Calculated properties

Q: What does DFT-r2SCAN give for LaPd5Al2 (space group I4/mmm)?
A: The volume is 17 Å³/atom.

Q: What does DFT-r2SCAN give for Cl2 Cs1 F8 Rb1 (space group I4̄)?
A: The volume is 18 Å³/atom.